First-principles data

r²SCAN with independent particles and HSE06's gap run on rhombohedral Sr₅Ru₃H₁₆ (#160), gap: HSE06, wavelength: 589, thickness: 500 finished: polarization anisotropy of the absorption onset = 0.18 eV, α(589 nm) = 0.00 per μm, maximum theoretical power conversion efficiency (PCE) of a solar absorber layer 500 nm thick = 5.7 %, ε∞ (IPA) = 4.24
r²SCAN with independent particles and r²SCAN+rVV10's gap run on Hg2P3Cl (C2/c), gap: own, wavelength: 1550, thickness: 500 finished: polarization anisotropy of the absorption onset = 0.02 eV, α(1550 nm) = 0.00 per μm, maximum theoretical power conversion efficiency (PCE) of a solar absorber layer 500 nm thick = 16.1 %, ε∞ (IPA) = 10.45
r²SCAN with independent particles and HSE06's gap run on monoclinic Ba₄YBi₂TaO₁₂ (#10), gap: HSE06, wavelength: 589, thickness: 500 finished: polarization anisotropy of the absorption onset = 1.15 eV, α(589 nm) = 0.00 per μm, maximum theoretical power conversion efficiency (PCE) of a solar absorber layer 500 nm thick = 5.6 %, ε∞ (IPA) = 4.71